We ran DFT-r2SCAN on Sr₄Nb₅O₁₅ (No. 12) and found that its avg. Bader vol. (Sr) is 16.2 Å3, its avg. Bader vol. (Nb) is 9.4 Å3 and its avg. Bader vol. (O) is 13.7 Å3. We ran DFT-r2SCAN on Fe6AlGe (Cmmm) and found that its magnetization is 1.78 T and its spin polarisation P(EF) is 19 %.